[r2SCAN] BaAuSeF (Cmme): ε_∞ = 5.29, ionic dielectric constant = 5.70, optical refractive index = 2.30, double refraction = 0.419, normal-incidence reflectivity from ε_∞ = 0.155, electronic part of the polarisability (α_el) = 13.3 Å³ per formula unit
[r2SCAN+rVV10] KPHSe3 (C2/m): hull distance = 13 meV per atom, energy of cohesion = 3.00 eV/atom, mass density = 3.42 g/cc
[CHGNet 0.3.0 (machine-learned potential)] LaFe2P2 (I4/mmm), P = 6 GPa: atomic volume = 15 Å^3/atom
[HSE06] rankinite (tricalcium disilicate), Ca 2p3/2 level: E_B referred to the valence-band maximum (VBM) = 342.99 eV
[WC] YHfSb (I4/mmm): atomic volume = 24 Å^3/atom
[r2SCAN] RbAlSiO4 (P6_3): in-plane (ab) electron effective mass = 0.47 m_e, electron effective mass m_e* along the c direction = 0.49 m_e
[r2SCAN] LaZnAl (C2/m): atomic volume = 23 Å^3/atom
[r2SCAN+rVV10] film of SnS2(0001) [P-3m1] on Al4C3(0001) [R-3m]: work per unit area to separate the interface into two free surfaces = 0.47 J/m², closest atomic contact across the interface = 2.59 Å, interface dipole barrier = 1.56 eV
[r2SCAN+rVV10] P-3m1 HfS2(0001) on Fm-3m K2Pt(111): work per unit area to separate the interface into two free surfaces = 0.42 J/m², closest atomic contact across the interface = 3.03 Å, interface dipole barrier = 2.67 eV
[r2SCAN] Y4UAs5 (I4/m): electric field gradient V_zz at Y = 0.34 ×10²¹ V/m², Y-site field-gradient asymmetry parameter = 0.23
[r2SCAN] Y6NiGa2 (P-62m) (remark: metallic, and in good metals electrons carry most of the heat): ratio of bulk modulus to shear modulus = 2.03, longitudinal wave speed c_L = 4.30 km s⁻¹, shear-wave speed c_s = 2.35 km s⁻¹, average sound speed v_avg = 2.62 km s⁻¹, Debye characteristic temperature = 263 K, κ_min = 0.57 W/m·K
[r2SCAN+rVV10] K3AsSe4 (Pnma): bulk modulus = 18 GPa
[r2SCAN+rVV10 shifted to the HSE06 gap] WMoTe2Se2 (P3m1): long-wavelength refractive index = 3.78, ε_∞ = 14.3, n(589 nm) = 4.31, long-wavelength birefringence = 0.791, optical anisotropy Δn (589 nm) = 0.863, photon energy hν at the 1 per micron onset of direct absorption = 1.49 eV
[r2SCAN] La2Ni5C3(100) surface (P4/mbm), outermost layer Ni, subsurface La: vertical relaxation of surface nickel (negative towards the centre of the slab) = -0.06 Å
[TASK] SrB2Se4 (Cccm) (remark: doubtful): hole eff. mass (directional harmonic avg.) = 0.634 m_e
[r2SCAN+rVV10 shifted to the HSE06 gap] silver(II) nitrate (P2_1/c): calculated absorption threshold measured from the band-gap energy = 0.51 eV, photon energy hν at the 10 per micron onset of direct absorption = 2.56 eV, direct optical absorption coefficient α at λ = 589 nm = 0.00 per μm, ideal PCE at 0.5 μm absorber thickness (direct transitions only) = 12.5 %